Calculated properties

compound; symmetry; method; result
Y3ZnN; Pnma, orthorhombic; r2SCAN; "imaginary part of the interband dielectric function at 0.5 eV 21; imaginary part of the interband dielectric function at 0.75 eV 23; imaginary part of the interband dielectric function at 1 eV 22; imaginary part of the interband dielectric function at 1.25 eV 22; imaginary part of the interband dielectric function at 1.5 eV 20; imaginary part of the interband dielectric function at 2 eV 14"
Y8RhGe3Te4; R-3m; r2SCAN+rVV10; "imaginary part of the interband dielectric function at 0.5 eV 12; imaginary part of the interband dielectric function at 0.75 eV 12; imaginary part of the interband dielectric function at 1 eV 10; imaginary part of the interband dielectric function at 1.25 eV 13; imaginary part of the interband dielectric function at 1.5 eV 14; imaginary part of the interband dielectric function at 2 eV 11"
NaRe2O2F6; C2/m, monoclinic; r2SCAN; "imaginary part of the interband dielectric function at 0.5 eV 0.06; imaginary part of the interband dielectric function at 0.75 eV 0.14; imaginary part of the interband dielectric function at 1 eV 0.07; imaginary part of the interband dielectric function at 1.25 eV 0.27; imaginary part of the interband dielectric function at 1.5 eV 2.9; imaginary part of the interband dielectric function at 2 eV 0.03"
Y8Ge3PTe4; R-3m, rhombohedral; r2SCAN+rVV10; "imaginary part of the interband dielectric function at 0.5 eV 0.72; imaginary part of the interband dielectric function at 0.75 eV 0.96; imaginary part of the interband dielectric function at 1 eV 2.9; imaginary part of the interband dielectric function at 1.25 eV 7.6; imaginary part of the interband dielectric function at 1.5 eV 12; imaginary part of the interband dielectric function at 2 eV 11"
LaAuZn2Ge; I4mm; r2SCAN; "imaginary part of the interband dielectric function at 3 eV 15; imaginary part of the interband dielectric function at 5 eV 8.0"
Ni3Ga2; R-3m, rhombohedral; r2SCAN; "imaginary part of the interband dielectric function at 3 eV 9.6; imaginary part of the interband dielectric function at 5 eV 9.7"
LaZn2; P-62m, hexagonal; r2SCAN; "imaginary part of the interband dielectric function at 3 eV 9.5; imaginary part of the interband dielectric function at 5 eV 6.6"
CaCu4Sb2; R-3m; r2SCAN; "imaginary part of the interband dielectric function at 3 eV 15; imaginary part of the interband dielectric function at 5 eV 7.9"